## CaPtSb in P-6m2
r2SCAN results
DOS(EF): 0.38 per eV per atom

## LaNiPtAl2 in P4/nmm
r2SCAN results
DOS(EF): 0.71 per eV per atom

## TiMo2C2 in C2/c
r2SCAN results
DOS(EF): 0.42 per eV per atom

## LaRuAl5 in P4/mmm
r2SCAN results
DOS(EF): 0.33 per eV per atom